r2SCAN gives orthorhombic osmium diboride an elastic stiffness C44 of 190 GPa, an elastic stiffness C55 of 87.1 GPa and an elastic stiffness C66 of 207 GPa.

r2SCAN predicts that the Sc-Zr-Al compound ScZr$_5$Al$_6$ (Immm) has an elastic stiffness C11 of 167 GPa, an elastic stiffness C12 of 78.5 GPa, an elastic stiffness C13 of 70.4 GPa, an elastic stiffness C22 of 145 GPa, an elastic stiffness C23 of 79.7 GPa and an elastic stiffness C33 of 167 GPa.

r2SCAN and HSE06 predicts that ZnMnGa4S8 (C2) has an elastic stiffness C44 of 40.3 GPa, an elastic stiffness C55 of 17.9 GPa, an elastic stiffness C66 of 40.6 GPa, an elastic stiffness C15 of 1.7 GPa, an elastic stiffness C25 of 0.1 GPa and an elastic stiffness C35 of -1.7 GPa.

r2SCAN+rVV10 and r2SCAN gives In$_2$Te$_2$S (Imm2) an elastic stiffness C11 of 55.7 GPa, an elastic stiffness C12 of 6.6 GPa, an elastic stiffness C13 of 16.9 GPa, an elastic stiffness C22 of 74.3 GPa, an elastic stiffness C23 of 17.4 GPa and an elastic stiffness C33 of 26.4 GPa.